Calculated properties

crystal; space group; case; method; result
TiFeRuSi; F-43m, No. 216; As_Si center; r²SCAN with HSE06 band edges; "(+/0) donor level above the valence band 1.37 eV; (+/0) donor level below the conduction band 0.00 eV"
Hg3ZnSe2Te2; Pm, No. 6; I_Te center (next to 4 Hg), 1/8 substitution; DFT-PBEsol; ΔE_sub -0.26 eV
SrTa2O6; C2/m; -; DFT-HSE06; "ε_inf 3.43; frequency of the lowest Γ-point optical mode 106 cm⁻¹; highest zone-centre phonon wavenumber with the longitudinal-optical (LO) correction 904 cm⁻¹"
U4Co7B6; Im-3m; -; DFT-r2SCAN; E_f -0.17 eV atom⁻¹